DFT results

formula  symmetry  method  conventional cell volume (hexagonal axes) [Å³]  number of atoms in the cell  volume per atom [Å³]
SrBaSeTe  R3m  r2SCAN  445.9  12  37.15